Computed values

Task: estimate the r²SCAN+rVV10 result for TiMoTe3F (space group P3m1) (remark: may be too low, without LO-TO splitting).
Answer: highest phonon frequency 404 cm-1

Task: estimate the DFT (r2SCAN) result for BaCuV2O7 (space group Pnma).
Answer: highest phonon frequency 1062 cm-1, highest longitudinal phonon frequency at gamma 1062 cm-1, mean phonon frequency 372 cm-1, Debye temperature of the mean phonon frequency 714 K, widest phonon gap 217 cm-1 and zero point energy 69.2 meV/atom

Task: estimate the DFT (r2SCAN) result for VMnS3 (space group P21/m).
Answer: highest phonon frequency 404 cm-1

Task: estimate the DFT (r2SCAN) result for AuGaS2 (space group Cc).
Answer: highest phonon frequency 404 cm-1, highest longitudinal phonon frequency at gamma 401 cm-1, mean phonon frequency 199 cm-1, Debye temperature of the mean phonon frequency 381 K, widest phonon gap 57 cm-1 and zero point energy 37.0 meV/atom

Q: What does r²SCAN+rVV10 give for C2H3K2O5P (space group P21/c)?
A: The highest phonon frequency is 3088 cm-1, the mean phonon frequency is 761 cm-1, the Debye temperature of the mean phonon frequency is 1460 K, the widest phonon gap is 806 cm-1, the zero point energy is 141.6 meV/atom and the isochoric specific heat at 298 K is 0.822 J/(g K).

Q: What does DFT (r2SCAN) give for Li2Rb2SiO4 (space group P-1)?
A: The highest phonon frequency is 996 cm-1, the highest longitudinal phonon frequency at gamma is 996 cm-1, the mean phonon frequency is 377 cm-1, the Debye temperature of the mean phonon frequency is 724 K, the widest phonon gap is 159 cm-1 and the zero point energy is 70.2 meV/atom.

Q: What does r²SCAN+U give for V2CrCsO7 (space group P2/c)?
A: The highest phonon frequency is 1035 cm-1, the mean phonon frequency is 392 cm-1, the Debye temperature of the mean phonon frequency is 751 K, the widest phonon gap is 111 cm-1, the zero point energy is 72.8 meV/atom and the isochoric specific heat at 298 K is 0.505 J/(g K).

Experiment gives AgI (P63mc) a Debye temperature of 116 K (β, single crystal).
Task: estimate the r²SCAN+rVV10 result for beta-AgI.
Answer: highest phonon frequency 127 cm-1, mean phonon frequency 77 cm-1, Debye temperature of the mean phonon frequency 147 K, widest phonon gap 16 cm-1, zero point energy 14.3 meV/atom and isochoric specific heat at 298 K 0.209 J/(g K)

Q: What does DFT (r2SCAN) give for SrMg3C4O12 (space group R32)?
A: The highest phonon frequency is 1627 cm-1, the highest longitudinal phonon frequency at gamma is 1627 cm-1, the mean phonon frequency is 576 cm-1, the Debye temperature of the mean phonon frequency is 1104 K, the widest phonon gap is 266 cm-1 and the zero point energy is 107.1 meV/atom.

Task: estimate the r²SCAN+rVV10 result for HgAg2GeTe4 (space group I-4) (remark: may be too low, without LO-TO splitting).
Answer: highest phonon frequency 221 cm-1

Task: estimate the DFT (r2SCAN) result for RhO5S (space group C2/c) (remark: has imaginary modes; may be too low, without LO-TO splitting).
Answer: highest phonon frequency 1147 cm-1

Task: estimate the DFT (r2SCAN) result for MgCu2SiSe4 (space group I-42m).
Answer: highest phonon frequency 431 cm-1, highest longitudinal phonon frequency at gamma 431 cm-1, mean phonon frequency 181 cm-1, Debye temperature of the mean phonon frequency 347 K, widest phonon gap 92 cm-1 and zero point energy 33.7 meV/atom